* SrCu₂Au₁₀ (space group Fmmm, #69): DFT-r2SCAN PDOS(E_F) of strontium 4d orbitals per eV per atom of Sr 0.25, PDOS(E_F) of copper 3d orbitals per eV per atom of Cu 0.094, PDOS(E_F) of gold 5d orbitals per eV per atom of Au 0.067
* La2Zr3Sn4 (space group P21/c): DFT-r2SCAN PDOS(E_F) of lanthanum 5d orbitals per eV per atom of La 0.83, PDOS(E_F) of lanthanum 4f orbitals per eV per atom of La 0.069, PDOS(E_F) of zirconium 4d orbitals per eV per atom of Zr 1.15, PDOS(E_F) of tin 5s orbitals per eV per atom of Sn 0.008, PDOS(E_F) of tin 5p orbitals per eV per atom of Sn 0.13
* La₄BiTe₃ (space group Cmmm, #65): r²SCAN+rVV10 PDOS(E_F) of lanthanum 5d orbitals per eV per atom of La 0.78, PDOS(E_F) of lanthanum 4f orbitals per eV per atom of La 0.18, PDOS(E_F) of bismuth 6s orbitals per eV per atom of Bi 0.002, PDOS(E_F) of bismuth 6p orbitals per eV per atom of Bi 0.11, PDOS(E_F) of tellurium 5s orbitals per eV per atom of Te 0.004, PDOS(E_F) of tellurium 5p orbitals per eV per atom of Te 0.060
* Ta₂TeSe₂ (space group P2₁/m, #11): DFT-r2SCAN PDOS(E_F) of tantalum 5d orbitals per eV per atom of Ta 0.72, PDOS(E_F) of tellurium 5s orbitals per eV per atom of Te 0.004, PDOS(E_F) of tellurium 5p orbitals per eV per atom of Te 0.16, PDOS(E_F) of selenium 4p orbitals per eV per atom of Se 0.13
* Ti₄MoGe₃ (space group I4/mcm, #140): DFT-r2SCAN PDOS(E_F) of titanium 3d orbitals per eV per atom of Ti 0.75, PDOS(E_F) of molybdenum 4d orbitals per eV per atom of Mo 0.58, PDOS(E_F) of germanium 4s orbitals per eV per atom of Ge 0.007, PDOS(E_F) of germanium 4p orbitals per eV per atom of Ge 0.073
* MoPt₂Cu (space group Pmmm, #47): DFT-r2SCAN PDOS(E_F) of molybdenum 4d orbitals per eV per atom of Mo 1.04, PDOS(E_F) of platinum 5d orbitals per eV per atom of Pt 0.38, PDOS(E_F) of copper 3d orbitals per eV per atom of Cu 0.17
* Th2Co17 (space group R-3m): DFT-r2SCAN PDOS(E_F) of thorium 6d orbitals per eV per atom of Th 0.43, PDOS(E_F) of thorium 5f orbitals per eV per atom of Th 0.27, PDOS(E_F) of cobalt 3d orbitals per eV per atom of Co 0.95
* Sc₃Fe₇B₂ (space group R-3m, #166): DFT-r2SCAN PDOS(E_F) of scandium 3d orbitals per eV per atom of Sc 0.26, PDOS(E_F) of iron 3d orbitals per eV per atom of Fe 0.38, PDOS(E_F) of boron 2p orbitals per eV per atom of B 0.21
* Ir₂FeAl (space group P4/mmm, #123): DFT-r2SCAN PDOS(E_F) of iridium 5d orbitals per eV per atom of Ir 0.18, PDOS(E_F) of iron 3d orbitals per eV per atom of Fe 0.55, PDOS(E_F) of aluminum 3p orbitals per eV per atom of Al 0.064
* Ni₂VTeSe₂ (space group P2₁/m, #11): r²SCAN+rVV10 PDOS(E_F) of nickel 3d orbitals per eV per atom of Ni 0.64, PDOS(E_F) of vanadium 3d orbitals per eV per atom of V 0.40, PDOS(E_F) of tellurium 5s orbitals per eV per atom of Te 0.009, PDOS(E_F) of tellurium 5p orbitals per eV per atom of Te 0.44, PDOS(E_F) of selenium 4p orbitals per eV per atom of Se 0.30
* LaYIrGe₂ (space group C2/m, #12): DFT-r2SCAN PDOS(E_F) of lanthanum 5d orbitals per eV per atom of La 0.61, PDOS(E_F) of lanthanum 4f orbitals per eV per atom of La 0.081, PDOS(E_F) of yttrium 4d orbitals per eV per atom of Y 0.45, PDOS(E_F) of iridium 5d orbitals per eV per atom of Ir 0.50, PDOS(E_F) of germanium 4s orbitals per eV per atom of Ge 0.015, PDOS(E_F) of germanium 4p orbitals per eV per atom of Ge 0.34
* Cr4AlSi (space group P4/mmm): DFT-r2SCAN PDOS(E_F) of chromium 3d orbitals per eV per atom of Cr 0.56, PDOS(E_F) of aluminum 3p orbitals per eV per atom of Al 0.032, PDOS(E_F) of silicon 3p orbitals per eV per atom of Si 0.12
* Li₂CeHfSe₄ (space group P2/m, #10): DFT-r2SCAN PDOS(E_F) of cerium 5d orbitals per eV per atom of Ce 0.53, PDOS(E_F) of cerium 4f orbitals per eV per atom of Ce 0.53, PDOS(E_F) of hafnium 5d orbitals per eV per atom of Hf 1.50, PDOS(E_F) of selenium 4p orbitals per eV per atom of Se 0.081
* V₈CrMn₂ (space group C2/m, #12): DFT-r2SCAN PDOS(E_F) of vanadium 3d orbitals per eV per atom of V 1.01, PDOS(E_F) of chromium 3d orbitals per eV per atom of Cr 0.81, PDOS(E_F) of manganese 3d orbitals per eV per atom of Mn 0.56
* Y4Ir7Sn6 (space group Im-3m): DFT-r2SCAN PDOS(E_F) of yttrium 4d orbitals per eV per atom of Y 0.40, PDOS(E_F) of iridium 5d orbitals per eV per atom of Ir 0.36, PDOS(E_F) of tin 5s orbitals per eV per atom of Sn 0.011, PDOS(E_F) of tin 5p orbitals per eV per atom of Sn 0.14
* A15 V₃Au: DFT-r2SCAN PDOS(E_F) of vanadium 3d orbitals per eV per atom of V 1.44, PDOS(E_F) of gold 5d orbitals per eV per atom of Au 0.22